Computed values

Al$_{2}$Ni [P$\bar{3}$m1]
functional: MACE-MPA-0 (machine-learned potential)
lowest ω$_{opt}$(Γ) (< 0 if imaginary): 148.7 cm⁻¹